Compound & Symmetry & System & Functional & Remark & Result \\
\hline
BeV2O6 & C2/c & - & DFT-r2SCAN & - & r2SCAN gap without the coupling 2.93 eV \\
W2O2(PO4)(P2O7) & P21/c & - & r2SCAN+U & - & nearest neighbours (P–O) 1.48 Å; nearest neighbours (W–O) 1.68 Å \\
YCsGeS$_4$ & P2$_1$/m & - & r2SCAN+rVV10 & - & energy of formation -1.50 eV per atom \\
Bi$_2$La$_3$Te & Immm & - & r2SCAN+rVV10 & - & nearest neighbours (La–Bi) 3.27 Å; nearest neighbours (La–Te) 3.29 Å \\
GeF4 & I4/mmm & - & optB86b-vdW & - & energy of formation -2.38 eV per atom \\
Pd$_5$LaCaP$_2$ & P4/mmm & Sr substituting for Ca (Sr$_\text{Ca}$), 1 of 4 replaced & DFT-r2SCAN & - & lattice constant a 4.240 Å; lattice constant c 8.760 Å; mean distance from the doped site to its 12 nearest neighbours 3.008 Å; change in volume per atom 1.022 % \\
MgFr$_2$Te$_2$ & Ibam & - & DFT-HSE06 & - & calculated least direct gap 2.97 eV; calculated band gap with spin-orbit coupling 2.62 eV; calculated least direct gap with spin-orbit coupling 2.73 eV \\
low-temperature WLa$_2$O$_6$ & - & at 300 kelvin & DFT-r2SCAN & - & cubic forces at classical thermal displacements percent of harmonic 15; four phonon percent of heat carrying phonons scattering 15; tunnelling percent of conductivity 70 \\
ZnBaGeSe$_4$ & Ama2 & at 600 kelvin & r2SCAN+rVV10 & - & lattice thermal conductivity within one 100 nm grain (a) 0.56 W/(m K); lattice thermal conductivity within one 100 nm grain (b) 0.70 W/(m K); lattice thermal conductivity within one 100 nm grain (c) 1.1 W/(m K) \\
Ag$_2$Pd$_5$V & I4/mmm & - & DFT-r2SCAN & - & shear modulus 57.1 GPa; Young's modulus 153 GPa; Poisson ratio 0.34; density 10.8 g/cm³; hydrostatic bulk modulus 157 GPa; universal anisotropy index 0.92 \\
MnTi$_2$Sb$_3$ & P6$_3$/mmc & - & DFT-r2SCAN & - & shear modulus 46 GPa; Young's modulus 114 GPa \\
Rh$_5$Mg$_4$Ge & P4/mmm & - & DFT-r2SCAN & - & states at the Fermi level 0.33 per eV per atom \\
BiPmO$_4$ & C2/c & - & DFT-r2SCAN & - & electron mass (at 5° from c) 0.32 m_e; electron mass (along b) 0.43 m_e; electron mass (at 5° from the normal to the bc plane) 0.47 m_e \\
KSO$_4$ & P$\bar{1}$ & neutral vacancy on the O sublattice (V$_\text{O}$) (site 3 of 4), 24-atom supercell, referenced to the pure elements & DFT (LDA) & doubtful: it includes the strain energy of another functional's geometry & defect formation energy 2.72 eV \\
TiSrO$_3$ & - & migration of the Co interstitial, tetragonal, +3 charge state, unpaired electrons: 2 & RPA+ on r2SCAN's orbitals & If the spin changes on the way, to 4 unpaired electrons, the barrier in HSE06 could be as low as 1.76 eV; this method missed its lab check & migration barrier (in all three dimensions) 1.90 eV \\
Cu$_2$BaBS$_4$ & I$\bar{4}$2m & - & DFT-r2SCAN & - & magnetisation 0.045 T; spin polarisation at Fermi level -7 % \\
MnYC & P4$_2$/nnm & - & DFT-r2SCAN & - & energy of formation -0.34 eV per atom \\
1T-TiTe$_2$ & - & at 600 kelvin & r2SCAN+rVV10 & metallic, and in good metals electrons carry most of the heat; by r2SCAN, their part is 8.3 W/(m K) at 300 K; the lattice part leaves out scattering by electrons, so may be too high & lattice thermal conductivity 4.0 W/(m K); isotopically pure lattice thermal conductivity 4.0 W/(m K); lattice thermal conductivity in 100 nm grains 3.1 W/(m K); lattice thermal diffusivity 2.7 mm²/s; isochoric heat capacity 1.50 MJ/(m³ K); heat capacity weighted anharmonic linewidth percent of frequency 3.9 \\
Pt$_2$PdMgO$_6$ & Cmmm & electrons as charge carriers & r2SCAN + SOC & The undoped crystal's own electrons and holes change the coefficient by 10 μV/K or more up to 10¹⁹ per cm³ at 900 K, and the second set's often at heavier doping and lower temperature too. Those values, of which some even have their sign reversed, hang on the gap, and on giving electrons and holes the same relaxation time. r2SCAN usually makes a gap too narrow. HSE06 gives these bands a gap of 2.18 eV & Seebeck coefficient at 600 K (doping 1e+18 per cm³) -752 μV/K; Seebeck coefficient at 600 K (doping 1e+19 per cm³) -560 μV/K; Seebeck coefficient at 600 K (doping 1e+20 per cm³) -363 μV/K; Seebeck coefficient at 600 K (doping 1e+21 per cm³) -180 μV/K \\
MnTi2Se6 & C2/m & - & DFT-HSE06 & - & calculated band gap 0.00 eV \\
BaAgAs & P63/mmc & K on Ba's site & DFT-HSE06 & - & transition level above valence band (0/-1) 0.00 eV; transition level below conduction band (0/-1) 0.69 eV \\
BiAsTe3 & P21/m & - & r2SCAN's bands fitted to HSE06's (with spin-orbit coupling) & - & band gap of the bands used, in HSE06 with spin-orbit coupling 0.40 eV \\
CsH$_5$P$_2$O$_6$ & C2/c & - & DFT-HSE06 & - & calculated least direct gap 8.21 eV; calculated band gap with spin-orbit coupling 8.21 eV \\
cubic Y2O3 & Ia-3 & Si on Y's site & DFT-r2SCAN & - & transition level above valence band (+2/+1) 0.03 eV; transition level above valence band (+1/-1) 3.93 eV \\
In$_3$BiS$_4$ & Cc & self-trapped hole (STH) & r2SCAN+rVV10 & - & trapping energy 0.17 eV; level above valence band 0.77 eV; distortion energy 0.60 eV \\
Sc4GeS3 & - & (100) film, about 8 Å thick, with In for the outermost Sc & HSE12 & - & calculated band gap 0.00 eV \\
ZnAuV & Cmcm & - & DFT-r2SCAN & - & electrons per atom (filled shells, V 3d) 4.0; band centre from the Fermi level (filled shells, V 3d) -1.39 eV; electrons per atom (filled shells, Au 5d) 9.7; band centre from the Fermi level (filled shells, Au 5d) -5.15 eV; electrons per atom (filled shells, Zn 3d) 10; band centre from the Fermi level (filled shells, Zn 3d) -7.48 eV \\
In$_3$Sc$_3$Te$_4$I$_4$(10$\bar{1}$7) & R3m & - & r2SCAN+rVV10 & - & surface energy 0.26 J/m² \\
NiCu$_3$Fr$_2$F$_{10}$ & P$\bar{1}$ & - & r2SCAN+U & - & net moment 0.06 μB per atom \\
a-Hf$_{0.32}$Te$_{0.68}$O$_2$ & - & - & r2SCAN+rVV10 & a learned potential made the glass; this method failed its lab check; its conductivities tend to be low & Allen-Feldman thermal conductivity at 300 K 0.507 W/(m K); thermal diffusivity at 300 K 0.245 mm²/s \\
Be$_2$MgP$_2$ & P$\bar{3}$m1 & electrons as charge carriers & r2SCAN + SOC & - & highest power factor over relaxation time (with a coefficient of at least 100 microvolt per K, 900 K) 27 ×10¹⁰ W/(m K² s) \\
SnInRh$_3$Se$_2$ & R$\bar{3}$m & - & DFT-r2SCAN & - & field gradient Vzz (Sn) -27.5 ×10²¹ V/m²; field gradient's asymmetry (Sn) 0.00; field gradient Vzz (Se) -10.2 ×10²¹ V/m²; field gradient's asymmetry (Se) 0.00 \\